First-principles data

[TM] PdPtB (space group Cm) (remark: doubtful: it includes the strain energy of another functional's geometry): energy relative to the ordered Pmn21 structure = -0.716 meV atom⁻¹